Simulation summary

Crystal, Space group, System, Method, γ_surf [J m-2]
monoclinic Cu4Ba3As4, C2/m, (60-1) slab, r²SCAN, 0.7